compound; symmetry; system; functional; remark; uniaxial stress (tension positive) [GPa]
trigonal Rh-Pt-Ni compound Rh5PtNi4; P3m1; -2.4% uniaxial strain parallel to [0001]; HSE06; doubtful; -6.602